Within r2SCAN, V5Pt4Ga in P4/mmm is found to have a states at the Fermi level of 0.59 per eV per atom. SiS2(010)/NaMgAs(101), coincidence cell 3 was studied in r2SCAN+rVV10, where its work of separation equals 0.233 J/m², its shortest distance across equals 2.81 Å and its interface dipole equals -0.0329 eV.